CdZn3O4 (space group P3m1, No. 156)
functional: r2SCAN
hole mass (in the ab plane): 1.8 m_e
hole mass (along c): 15 m_e

SrPt4P6 (space group C2/c, No. 15)
functional: r2SCAN
hole mass (at 16° from a): 0.36 m_e
hole mass (along b): 0.47 m_e
hole mass (at 16° from the normal to the ab plane): 0.88 m_e

AgMnZrS4 (space group Imma, No. 74)
functional: r2SCAN
hole mass (along c): 0.57 m_e
hole mass (along a): 0.87 m_e
hole mass (along b): 1.6 m_e

Rb2SrBe2H8 (space group R-3m, No. 166)
functional: r2SCAN+rVV10
hole mass (in the ab plane): 3.9 m_e
hole mass (along c): 2.2 m_e

C10H15NO3 (space group P21)
functional: r2SCAN+rVV10
hole mass (along a): 3.5 m_e
hole mass (along b): 26 m_e

Na2PbI4 (space group Cmmm, No. 65)
functional: r2SCAN+rVV10
hole mass (along b): 1.2 m_e
hole mass (along a): 1.3 m_e
hole mass (along c): 1.4 m_e

CsReO2Cl4 (space group P21/c, No. 14)
functional: r2SCAN
hole mass (at 16° from a): 6.9 m_e
hole mass (along b): 18 m_e
hole mass (at 16° from the normal to the ab plane): 20 m_e

Ca3Cu3(PO4)4 (space group P21/c)
functional: r2SCAN
hole mass (along b): 1.6 m_e
hole mass (along a): 30 m_e

RbMn4(PO4)3 (space group Pnnm)
functional: r2SCAN+U
hole mass (along c): 2.2 m_e
hole mass (along a): 22 m_e

Na2Ba6Mn2Ta2O17 (space group P-3m1, No. 164)
functional: r2SCAN+U
hole mass (in the ab plane): 4.9 m_e
hole mass (along c): 8.7 m_e

BaNb2Xe5F22 (space group Fmmm, No. 69)
functional: r2SCAN
hole mass (along b): 3.0 m_e
hole mass (along a): 3.0 m_e

RaFeRuO6 (space group P312, No. 149)
functional: r2SCAN+U
hole mass (in the ab plane): 1.2 m_e

Cs2AgCl5 (space group I4mm)
functional: r2SCAN+rVV10
hole mass (in the ab plane): 3.3 m_e
hole mass (along c): 1.4 m_e

AgCrZrS4 (space group P2)
functional: r2SCAN
hole mass (at 20° from c): 0.53 m_e
hole mass (at 20° from the normal to the bc plane): 0.63 m_e
hole mass (along b): 2.3 m_e

Gd3FeGaS7 (space group P63, No. 173)
functional: r2SCAN
hole mass (in the ab plane): 15 m_e
hole mass (along c): 1.7 m_e

TlC6OF5 (space group P-1, No. 2)
functional: r2SCAN+rVV10
hole mass (at 19° from b): 4.4 m_e
hole mass (at 15° from a): 7.6 m_e
hole mass (at 11° from the normal to the ab plane): 12 m_e